Calculated properties

francium thallium manganese chloride FrTlMnCl4 (space group P21/m, No. 11) | r2SCAN+U+rVV10 | E above hull: 53 meV/atom | ρ: 4.75 g cm⁻³ | energy of formation including the spin-orbit interaction: -1.649 eV/atom
lithium silver mercury fluoride Li2Ag2HgF6 (space group C2/m, No. 12) | r2SCAN meta-GGA | E above hull: 68 meV/atom | E_coh: 3.28 eV/atom | ρ: 6.24 g cm⁻³ | energy of formation including the spin-orbit interaction: -1.940 eV/atom
silver niobium oxide Ag2Nb4O11 (space group Cc, No. 9) | r2SCAN meta-GGA | E above hull: 4 meV/atom | E_coh: 6.11 eV/atom | ρ: 6.09 g cm⁻³
K5NpF9 (space group Cmc21) | r2SCAN+U | E above hull: 0.0 meV/atom | ρ: 3.89 g cm⁻³
Co(BF4)2 (space group C2/c) | r2SCAN+U+rVV10 | E above hull: 11 meV/atom | ρ: 3.09 g cm⁻³
CsUH2Cl8 (space group P-1, No. 2) | r2SCAN+rVV10 | E above hull: 0.0 meV/atom | E_coh: 3.49 eV/atom | ρ: 3.42 g cm⁻³ | energy of formation including the spin-orbit interaction: -1.674 eV/atom
SrCa5Te6 (space group C2/m) | r2SCAN+rVV10 | E above hull: 6 meV/atom | E_coh: 4.28 eV/atom | ρ: 4.45 g cm⁻³ | energy of formation including the spin-orbit interaction: -1.931 eV/atom
rubidium thallium tin chloride RbTl2Sn2Cl7 (space group Imm2, No. 44) | r2SCAN+rVV10 | E above hull: 73 meV/atom | E_coh: 3.16 eV/atom | ρ: 4.07 g cm⁻³ | energy of formation including the spin-orbit interaction: -1.318 eV/atom